Task: estimate the PBE+D3(BJ) result for a two-dimensional crystal of As1 Br2 Cl1 Sb2 [Pmn2_1, No. 31] (2 layers) (remark: doubtful: the cells may differ in a second way, such as a distortion that only some of them made, so their differences needn't come from the stated change).
Answer: calculated band gap 1.00 eV

Q: What does HSE06 give for CrSBr [Pmmn]?
A: The calculated band gap is 1.76 eV.
In the lab, CrSBr (Pmmn) shows a band gap of 1.5 eV (single crystal, direct, approximate value).

Task: estimate the r2SCAN0 result for Be1 F4 Li2 [Pbam, No. 55].
Answer: calculated band gap 12.70 eV

Q: What does r2SCAN+U give for As1 O4 V1 [P2_12_12, No. 18]?
A: The calculated band gap is 0.51 eV.